ordered Ga<sub>0.5</sub>Sc<sub>0.5</sub>N (P-6m2) by PBE -> unit cell volume (4 atoms) 50.03 Å³
Hf<sub>4</sub>S (P2/c) by r2SCAN -> unit cell volume (Z = 2) 210.2 Å³
AgCuF<sub>6</sub> (R-3) by r2SCAN -> unit cell volume (hexagonal axes, 24 atoms) 299.5 Å³
tetragonal TlInTe2 (I4/mcm) by rVV10 -> unit cell volume (16 atoms) 551.2 Å³
Ga<sub>2</sub>BC<sub>2</sub> (I4/mmm) by PBEsol -> unit cell volume (Z = 2) 108.0 Å³
RbHgBiCl6 (P312) by MS-PBEl -> unit cell volume (Z = 1) 330.0 Å³, volume per atom 36.67 Å³
Ti<sub>4</sub>Mo<sub>2</sub>N<sub>7</sub> (P-3m1) by r2SCAN -> unit cell volume 133.0 Å³, number of formula units Z 1
PdAg (Fd-3m) by r2SCAN -> unit cell volume 510.2 Å³, number of formula units Z 16
SrTlO<sub>6</sub>I (P312) by HSE06 -> unit cell volume 137.5 Å³, number of formula units Z 1
RbInS<sub>2</sub> (I-4m2) by PBEsol -> unit cell volume (Z = 2) 214.6 Å³
ordered Zr<sub>0.5</sub>Hf<sub>0.5</sub>O<sub>2</sub> (P-4m2) by PET-MAD-S 1.6 (machine-learned potential) -> unit cell volume 67.24 Å³, number of atoms in the cell 6, volume per atom 11.21 Å³
NaLi<sub>3</sub>Nb<sub>4</sub>N<sub>8</sub> (R-3m) by PBEsol -> unit cell volume (hexagonal axes) 512.8 Å³, number of formula units Z 3, volume per atom 10.68 Å³